First-principles data

Formula	Symmetry	Case	Functional	Remark	Valence band maximum below the vacuum level [eV]
HoCuS₂ (001)	Pnma, no. 62	terminated by Cu over half a layer of S and 2 Ho, from the bulk band edges	HSE06	4f levels left out	6.08
AsTeSe	C2/m	(20-1) surface, ending in Se over Te, from the bulk band edges	r²SCAN+rVV10	-	4.62